Formula & Symmetry & Theory & Mean atomic volume [A^3/atom] \\
\hline
BaPbSnO3 & P2_1/m & r²SCAN & 24 \\